Computed values

DFT-HSE06 predicts that CsAg₃Se₂ [P3̄m1, no. 164] has a computed direct band gap of 3.18 eV and a ρ of 4.71 g/cm^3.

DFT-HSE06 gives CrMn₂P₁₂ [C2/c, no. 15] a computed direct band gap of 1.13 eV.